Computed values

## AlSiP (#160)
r2SCAN+SOC results
S (undoped, 900 K): -282 μV/K

## ErNaTe<sub>2</sub> (#166)
HSE06 results
remark: 4f levels left out
theoretical bandgap: 1.82 eV